DFT results

- SrY₂Se₄ (Pnma): r2SCAN+rVV10 net magnetic moment 0.0 μB/atom
- Sr₂PtN₂ (I4/mmm): r2SCAN + SOC (remark: may be wrong, to judge by measurements) magnetic anisotropy constant -40.7 MJ/m³, magnetic anisotropy energy -24 meV per magnetic atom
- Ga₂SiS (I4̄2d), Ga-site Mg (Mg_Ga), at the chemical potential limit most favorable to the defect: r2SCAN with HSE06 band edges formation energy with Fermi level in mid gap 1.82 eV
- SbAs₂P (P4mm), Sb-121 Mossbauer data: r²SCAN isomer shift against InSb (Sb) -3.61 mm/s, quadrupole coupling (Sb) 3.57 mm/s, field gradient Vzz (Sb) -8.14 ×10²¹ V/m², field gradient's asymmetry (Sb) 0.00